compound & symmetry & case & functional & remark & formation energy with Fermi level in mid gap [eV] \\
\hline
ordered Mg0.5Zn0.5SnAs2 & No. 82 & missing arsenic atom, in the growth that favours it most & r²SCAN+rVV10 with HSE06 band edges & - & 1.64 \\
Bi3GaS6 & Cmc21 & S on Ga's site, in the growth that favours it most & r²SCAN+rVV10 with HSE06 band edges & - & 1.18 \\
Mg2ZnSe2S & No. 36 & aluminum incorporated on the zinc sublattice, in the growth that favours it most & r²SCAN with HSE06 band edges & further charges may be stable & -0.49 \\
AgCu2AsS4 & No. 121 & silver antisite on the copper site, in the growth that favours it most & r²SCAN with HSE06 band edges & - & 0.04 \\
Cu2ZnSnS4 & Pmn21 & interstitial H, in the growth that favours it most & r²SCAN with HSE06 band edges & - & 1.57 \\
In4As3P & P-43m & As on In's site, in the growth that favours it most & r²SCAN+rVV10 with HSE06 band edges & - & 1.27 \\
Cd2BeO3 & No. 36 & aluminum incorporated on the beryllium sublattice, in the growth that favours it most & r²SCAN with HSE06 band edges & further charges may be stable; Its formation energy is below zero at every Fermi level, so either the crystal takes up this defect in bulk, or a competing phase that would limit it isn't listed & -1.45 \\
ZnInPS & No. 160 & erbium incorporated on the indium sublattice, in the growth that favours it most & r²SCAN with HSE06 band edges & - & 1.54 \\
RbDyO2 & R-3m & N on O's site, in the growth that favours it most & r²SCAN with HSE06 band edges & - & 2.24 \\
orthorhombic SiP2 & Pbam & P vacancy, site 4g at 0.17 0.3 0, in the growth that favours it most & r²SCAN+rVV10 with HSE06 band edges & further charges may be stable & 2.62 \\
Ruddlesden-Popper Sr2TiO4 & I4/mmm & interstitial H, in the growth that favours it most & r²SCAN with HSE06 band edges & further charges may be stable & 0.11 \\
LiZn(CO3)(OH) & No. 31 & nitrogen incorporated on the oxygen sublattice, site 2a at 0 0.15 0.2, in the growth that favours it most & r²SCAN with HSE06 band edges & further charges may be stable & 3.61 \\